{"formula": "cubic Al2 Au1 Co1", "sg": "No. 225", "case": "on the lattice of CoCuAl2", "xc": "r2SCAN", "computed E_gap [eV]": 0.00}
{"formula": "tetragonal Br4 Cs2 Pd1", "sg": "No. 123", "xc": "HSEsol", "computed E_gap [eV]": 2.91}